DFT results

TaNi2In in Fm-3m by PBEsol → lowest zone-centre optic mode frequency (negative when imaginary) 141.3 1/cm, mean linear expansion coefficient α at 300 K 11.67 ppm/K, Gruneisen gamma at 300 K 2.412, constant-pressure heat capacity at 300 K 99.72 J/(mol K), entropy at 298.15 K 151.32 J/(mol K)
amorphous zirconium-iron (66.7 at.% Zr and 33.3 at.% Fe) by r²SCAN (remark: a learned potential made the glass) → phonon entropy at 300 K 4.57 k_B per atom, phonon zero-point energy 25.9 meV per atom